Computed values

ordered BeSe0.5S0.5 (space group I-42d)
functional: r²SCAN
static permittivity: 7

Tl2NiPu3O12 (space group P-1)
functional: r²SCAN+U
electrons per atom (filled shells, Tl 6s): 1.8
band centre from the valence band top (filled shells, Tl 6s): -3.40 eV
electrons per atom (filled shells, Tl 6p): 0.3
band centre from the valence band top (filled shells, Tl 6p): -2.95 eV
electrons per atom (filled shells, Ni 3d): 8.1
band centre from the valence band top (filled shells, Ni 3d): -3.14 eV

PtCaGeSi (space group Cmcm)
functional: r²SCAN
calculated band gap: 0.0 eV

MnZnSeS (space group R3m)
functional: r²SCAN
remark: without LO-TO splitting
top optical phonon: 295 cm⁻¹

Cs4Ni2Te5S (space group C2)
functional: r²SCAN+rVV10
shear modulus: 6 GPa
Young's modulus: 16 GPa

Np2CeRb2S6 (space group C2/m)
functional: r²SCAN+rVV10
other spins edge below the valence band top: 1.72 eV
other spins edge above the conduction band bottom: 0.77 eV

theta-alumina (space group C2/m), (Mg(Al) + Vac(Al)) complex
functional: HSE06
remark: Mg_Al–v_Al(-4) may not be converged; Mg_Al–v_Al can rearrange into a lower defect; v_Al(-3) may not be converged
binding energy (positive if they attract) (Mg_Al(-1) + v_Al(-3) → Mg_Al–v_Al(-4)): -0.90 eV

CoSc6Te5 (space group C2/m)
functional: r²SCAN+rVV10
field gradient Vzz (Co): 8.62 ×10²¹ V/m²
field gradient's asymmetry (Co): 0.33
quadrupole coupling size (Co): 87.5 MHz
highest NQR line (Co): 18.5 MHz

U3CoCs2O12 (space group R-3m)
functional: r²SCAN+U
distance to the next valence band of its spin: 0.02 eV

ordered Rb0.5K0.375Li0.125Br (space group R-3m)
functional: r²SCAN+rVV10
mean electron mass: 0.39 electron masses

Sn3IrCa (space group I4mm)
functional: r²SCAN
reflectance (450 nm): 52 %
reflectance (550 nm): 54 %
reflectance (633 nm): 55 %
reflectance (650 nm): 55 %

CuCa2Ba (space group Cmcm)
functional: r²SCAN
energy of formation: 0.0 eV per atom

Mg5EuSb4 (space group P-3m1)
functional: r²SCAN+rVV10
states at the Fermi level per eV per atom of its element (Eu 5d): 0.030
states at the Fermi level per eV per atom of its element (Eu 4f): 0.62
states at the Fermi level per eV per atom of its element (Sb 5s): 0.001
states at the Fermi level per eV per atom of its element (Sb 5p): 0.015

ordered GaTe0.5S0.5 (space group P-3m1), +2.25% shear deformation between [1-100] and [0001]
functional: PET-OMat-S+D3(BJ) (machine-learned potential)
lowest optical phonon at the zone centre (negative if imaginary): 18.77 cm⁻¹

PtMnTaTi (space group F-43m)
functional: AM05
volume: 15 Å³ per atom

AuSrGe (space group P-6m2)
functional: r²SCAN
nearest neighbours (Au–Ge): 2.56 Å
nearest neighbours (Sr–Au): 3.39 Å